Calculated properties

crystal & space group & method & remark & formation energy [eV per atom] & observed \\
\hline
cubic SrCaPtCu & #216 & PET-MAD-S 1.6 (machine-learned potential) & - & -0.42 & - \\
cubic Yb$_{4}$Mg$_{4}$Fe$_{3}$H$_{22}$ & #215 & r²SCAN & - & -0.48 & - \\
monoclinic ZrTi$_{3}$Ni$_{4}$In$_{2}$Sb$_{2}$ & #5 & PET-OMat-S (machine-learned potential) & - & -0.49 & - \\
monoclinic HgGeS & #11 & HSE & - & -0.12 & - \\
monoclinic CaAu$_{4}$Ge$_{2}$ & #12 & r²SCAN & - & -0.35 & - \\
BaSi(PO4)2 & C2/m & r²SCAN & - & -2.83 & - \\
orthorhombic Ti$_{3}$Pt$_{2}$PdIn$_{2}$Al & #38 & r2SCAN+rVV10+SOC & doubtful: it includes the strain energy of another functional's geometry & -0.72 & - \\
tetragonal Sr$_{2}$LaAu$_{2}$ & #127 & r²SCAN & - & -0.65 & - \\
TlPbO3 & R-3 & r²SCAN & - & -0.83 & - \\
GaAl3N4 & Pm & r²SCAN & - & -1.38 & - \\
tetragonal CuInSn & #129 & r2SCAN+D3(BJ)-ATM & - & -0.01 & - \\
cubic RuSi & #216 & HSE & doubtful: it includes the strain energy of another functional's geometry & 0.22 & RuSi (phase not stated): formation enthalpy = -84.5 kJ/mol (298 K) \\